With r²SCAN, we obtain for Hf2GeSi (space group Amm2, No. 38) a width of the hyperbolic range of photon energy of 0.00 eV, a chroma C* of 1, a lightness L* of 75, a redness a* of 1, a yellowness b* of 1 and a least plasma energy over polarisations of 3.31 eV.
With r²SCAN, we obtain for YLa2O4 (space group Fd-3m, No. 227) a width of the hyperbolic range of photon energy of 0.00 eV, a chroma C* of 9, a lightness L* of 42, a redness a* of 9, a yellowness b* of -1 and a least plasma energy over polarisations of 1.70 eV.
Calculations on WYC2 (space group Pnma, No. 62) with r²SCAN yield a width of the hyperbolic range of photon energy of 0.00 eV, a chroma C* of 3, a lightness L* of 74.1, a redness a* of 1, a yellowness b* of 3 and a least plasma energy over polarisations of 2.40 eV.
With r²SCAN, we obtain for Cu3Ge15O26 (space group P1) a width of the hyperbolic range of photon energy of 0.00 eV, a chroma C* of 5, a lightness L* of 53, a redness a* of -2, a yellowness b* of 5 and a least plasma energy over polarisations of 0.03 eV.
With r²SCAN, we obtain for TaHfAs (space group Pnma, No. 62) a width of the hyperbolic range of photon energy of 0.00 eV, a chroma C* of 3, a lightness L* of 77.6, a redness a* of -1, a yellowness b* of 3 and a least plasma energy over polarisations of 3.00 eV.
Calculations on InTe5 (space group Cm, No. 8) with r2SCAN+rVV10 yield a width of the hyperbolic range of photon energy of 0.00 eV, a chroma C* of 2, a lightness L* of 90.3, a redness a* of 0.00, a yellowness b* of -1 and a least plasma energy over polarisations of 3.96 eV.